At the PBEsol level, a silver-for-silicon substitution (Ag_Si) in Hf1 O4 Si1 (F-43m) (1-in-4 replacement) (remark: doubtful) shows a relative change in mean atomic volume of -2.743 %.